Calculated properties

formula & symmetry & functional & result \\
\hline
RbLaTiO₄ & P4/nmm, #129 & DFT-r2SCAN & unit cell volume (Z = 2) 207.6 Å³; volume per atom 14.83 Å³ \\
Zr4GeBi7 & Pm & DFT-PBEsol & unit cell volume 299.9 Å³; number of atoms in the cell 12 \\
Rb₂RhCo₂S₄ & Fmmm, #69 & PET-OMat-S (machine-learned potential) & unit cell volume (Z = 4) 848.5 Å³; volume per atom 23.57 Å³ \\
AgAlO2 & P63/mmc & DFT-r2SCAN & unit cell volume 87.98 Å³; number of atoms in the cell 8 \\
GeBiSbSe4 & I-4m2 & rev-vdW-DF2 & unit cell volume 388.5 Å³; number of atoms in the cell 14 \\
Ga₄N₂PAs & Cm, #8 & DFT-r2SCAN & unit cell volume (16 atoms) 258.8 Å³ \\
LaSbOSe2 & P21/m & DFT-HSE06 & unit cell volume 249.6 Å³; number of atoms in the cell 10 \\
TiAuZnSn & Pmmm, #47 & r2SCAN+SOC & unit cell volume (Z = 1) 69.36 Å³ \\